Calculated properties

When Heusler Co2MnGa in Fm-3m is calculated with GGA-PBEsol, the phonon-limited resistivity along the most conductive direction at 300 K is 28.22 μΩ cm.